{"compound": "1T-PtS2", "method": "r2SCAN+rVV10 with HSE06 band edges", "p type limit above valence band [eV]": -1.30, "n type limit below conduction band [eV]": -0.82}
{"compound": "triclinic Y2MoO12Se3", "space_group": "P-1", "method": "r2SCAN with HSE06 band edges", "p type limit above valence band [eV]": 1.05, "n type limit below conduction band [eV]": 0.83}
{"compound": "tetragonal CdAg2SiTe4", "space_group": "I-42m", "method": "r2SCAN+rVV10 with HSE06 band edges", "p type limit above valence band [eV]": 0.07, "n type limit below conduction band [eV]": 0.62}